DFT results

At the r2SCAN+rVV10 with HSE06 band edges level, trigonal BaMg2Sb2(10-11) on a hexagonal BeO(11-20) substrate shows a valence offset (film less substrate) of 5.40 eV and a conduction offset (film less substrate) of -3.02 eV.
According to DFT (r2SCAN), CdGaON in Pca21 has a largest Pockels coefficient of 3.73 pm/V, a largest n3r of 50.8 pm/V and a largest n3r over the permittivity along the field of 3.97 pm/V.
According to DFT (LDA), KCl2F in P4/mmm (lattice fixed to that of RbCl2F) has a lowest optical phonon at the zone centre (negative if imaginary) of 60.04 cm⁻¹, a mean electronic relative permittivity of 3.279, a long-wavelength refractive index (mean over directions) of 1.811 and a birefringence (extraordinary less ordinary index) of 0.897.
According to r2SCAN+U, Sr2FeWO6 in P21/c has a shear modulus of 52.4 GPa, a Young's modulus of 140 GPa, a Poisson ratio of 0.34, a density of 6.69 g/cm³, a hydrostatic bulk modulus of 141 GPa and a universal anisotropy index of 0.26.
According to hybrid DFT (HSE06), F on O's site in Bi10O12(SeO4)3 in C2 (site 4c at 0.22 0.28 0.31) has a transition level above valence band (+1/-1) of 1.92 eV and a transition level below conduction band (+1/-1) of 1.99 eV.
According to DFT-PBEsol, Ag5Al in P4/mmm (under uniaxial strain of -0.75% in the [100] direction) has a lowest optical phonon at the zone centre (negative if imaginary) of 57.48 cm⁻¹.
At the DFT (r2SCAN) level, Hf4NiPd in P4/mcc shows a unscreened plasma energy of free electrons of 1.88 eV, a least unscreened plasma energy over polarisations of 1.61 eV, a lowest plasmon of 15.93 eV, a plasmonic quality −ε1/ε2 at 633 nm of 0.38, a sunlight absorbed by an opaque piece of 36 % and a daylight through a 10 nm film of 26 %.
According to optB88-vdW, Hf2TiSeS5 in P1 has a computed band gap of 0.51 eV.